DFT results

film of cubic platinum(100) on orthorhombic beryllium aluminate (100) by r2SCAN+rVV10 (remark: this method failed a lab check: work of separation) -> work of separation 1.98 J/m²
MoO₃ (molybdenum oxide) (Cm, no. 8), gap: G0W0 by the Bethe-Salpeter equation (on r2SCAN's bands, from G0W0's gap) -> theoretical photon energy of the first bright exciton (counted from G0W0's gap) 3.41 eV
MgCuP (magnesium copper phosphide) (Pnma, no. 62), (100) face, outermost layer Mg, subsurface Cu, from the bulk band edges by r²SCAN -> surface ionization energy 2.67 eV
PaInBi₂ intermetallic (P4/mmm, no. 123) by r2SCAN+rVV10 -> states at Fermi level with spin-orbit coupling 0.58 per eV per atom